Within r²SCAN, CaCePa2O8 in No. 119 is found to have a Pugh's ratio B/G of 2.54, a speed of longitudinal sound waves of 6.05 km s⁻¹, a transverse elastic wave velocity vt of 3.07 km s⁻¹, an average speed of sound of 3.45 km s⁻¹, a Debye temperature (ΘD) of 436 K and a theoretical minimum κL of 1.2 W/mK.